compound & space group & case & method & PBEsol energy above the lower-energy polymorph reported for this attempt [meV/atom] \\
\hline
bismuth fluoride & Fm3̄m & compare: structure & PBEsol against the same structure & 222 \\
NiAs-type titanium(II) sulfide & - & compare: structure & PBEsol against the same structure & 50 \\
nickel monoaluminide & P2₁3 & compare: structure & PBEsol against the same structure & 29 \\